## Y7P3 [P63mc]
r2SCAN+rVV10 results
avg. Bader vol. (Y): 22.2 Å³
avg. Bader vol. (P): 31.6 Å³

## non-crystalline Si0.93B0.07O1.36N0.41
r2SCAN+rVV10 results
remark: a learned potential made the glass
mass density ρ_m: 2.372 g/cm^3
E: 91.068 GPa
average cation CN: 3.888
mean nearest-neighbour bond distance: 1.643 Å
per-atom formation energy: -2.411 eV per atom

## non-crystalline O71.43Ta28.57, tantalum-site cerium
DFT-HSE06 results
remark: this method missed its lab check; a learned potential made the glass
standard deviation of the vertical 0 → -1 trap level above the valence band edge, taken over sites: 0.52 eV
standard deviation of the vertical -1 → -2 trap level above the valence band edge, taken over sites: 0.33 eV
standard deviation of the vertical -2 → -1 trap level above the valence band edge, taken over sites: 0.30 eV

## CsTl3Mo2O8 [P-3m1]
r2SCAN+rVV10 results
magnetic moment per atom: 0.00 μ_B/atom

## SnHgS2 [P-1], (001) surface, 9.2 Å film
DFT-r2SCAN results
calculated band-gap energy: 0.38 eV

## TiIr7 [Fm-3m, cubic]
DFT-PBEsol results
calculated band-gap energy: 0.00 eV

## CaRuO3 [R-3c, rhombohedral]
DFT-r2SCAN results
Ru–O nearest-neighbor distance: 1.98 Å
Ca–O nearest-neighbor distance: 2.29 Å

## Ti4VIr5 [Pmmm, orthorhombic]
DFT-r2SCAN results
N(E_F) including spin-orbit coupling: 0.58 per eV per atom
spin-orbit-corrected cohesive energy E_coh: 6.37 eV per atom

## HfMoAg [P4/nmm, tetragonal]
DFT-r2SCAN results
bulk elastic modulus: 163 GPa

## YScO3 [Ibca, orthorhombic], oxygen-site fluorine, 16f (0.11, 0.15, 0.87)
r2SCAN with HSE06 band edges results
zero-phonon line (ZPL) for hole capture at q = 0: 4.60 eV
lattice relaxation energy for hole capture by the 0 charge state: 1.20 eV
mean phonon energy of the q → q + 1 hole-capture transition with q = 0: 53 meV
lower limit of the Huang-Rhys parameter for hole capture at q = 0: 22.5
classical NMP hole-capture barrier (initial charge state 0): 2.40 eV
peak emission energy E_em for hole capture at charge 0 (if radiative): 3.40 eV

## perovskite KNiF3 [Pm-3m], -1.5% biaxial strain in the (001) plane
DFT-PBEsol results
V/N: 12.3 Å^3/atom

## MgCd3Te4 [P-43m, cubic]
r2SCAN+rVV10 results
magnetic moment per atom: 0.00 μ_B/atom

## BaTi3Nb4O17 [Cmcm]
DFT-r2SCAN results
remark: has imaginary modes; without LO-TO splitting
ω_max(Γ): 908 1/cm

## Ra2AuInO4 [P4/mmm, tetragonal], (110)-plane biaxial strain: +0.75%
DFT-r2SCAN results
lowest q = 0 optical phonon frequency ν_opt (minus sign if imaginary): 56.68 1/cm

## Ca5Sb3O [I4/mcm, tetragonal]
r2SCAN+rVV10 results
avg. Bader vol. (Ca): 14.9 Å³
avg. Bader vol. (Sb): 49.6 Å³
avg. Bader vol. (O): 17.7 Å³

## PdTi2S4 [C2/m, monoclinic]
DFT-r2SCAN results
second-order elastic constant C46: -21.7 GPa

## LuIn2Ga2N5 [Imm2, orthorhombic]
DFT (LDA) results
V/N: 13.6 Å^3/atom

## SmB6O8[B(OH)3](OH)5 [P-1, triclinic]
r2SCAN+rVV10 results
effective mass of electrons: 4.90 m_0

## (LaxGd1−x)2O3 (x = 0.625) [P-3m1, trigonal], chemically disordered alloy
DFT-r2SCAN results
average La–O nearest-neighbor distance: 2.52 Å
average Gd–O nearest-neighbor distance: 2.45 Å

## Ag2UO2F4 [C2/m]
r2SCAN shifted to the HSE06 gap results
long-wavelength index of refraction: 1.86
optical dielectric constant: 3.46
n at 589 nm: 1.91
zero-frequency electronic birefringence Δn(0): 0.240
birefringence value (Δn) at λ = 589 nm: 0.246
Abbe value: 25

## zincblende GaP, silicon–silicon defect pair (Si_{Ga}–Si_{Ga})
DFT-HSE06 results
pair binding energy (E_F at the VBM, positive means attraction): -0.37 eV
pair binding energy (E_F at midgap, positive means attraction): -0.37 eV
pair binding energy (E_F at the CBM, positive means attraction): 0.38 eV
pair binding energy (neutral defects, positive means attraction): 0.38 eV

## La4Bi2SbTe [P2/m]
r2SCAN+rVV10 results
occupation n_5d per La atom: 2.0
occupation n_4f per La atom: 0.2
band center ε_4f − E_F of occupied La states: -1.84 eV
occupation n_6s per Bi atom: 1.6
band center ε_6s − E_F of occupied Bi states: -10.75 eV
occupation n_6p per Bi atom: 3.7

## Ba2PdZnAl6 [R-3m, rhombohedral]
DFT-r2SCAN results
resistivity–mean free path product along the worst axis: 32.1 ×10⁻¹⁶ Ω m²

## Ba3GeP4 [Pnma, orthorhombic]
r2SCAN+rVV10 results
electron effective mass m_n* (density of states): 1.7 m_0
conduction-band effective DOS at 300 K: 5.7e+19 cm⁻³
ΔE to next CB: 0.00 eV
effective mass of holes: 0.72 m_0
m_dh*: 1.2 m_0
N_v at 300 K: 3.3e+19 cm⁻³